Crystal & Space group & Theory & non-dissociative NH₃ adsorption energy with the r2SCAN functional [eV] \\
\hline
L10 CuAu (101) & P4/mmm, tetragonal & r2SCAN & -0.51 \\
Pb₃O₂Br₂ (010) & C2/m, monoclinic & r2SCAN & -0.69 \\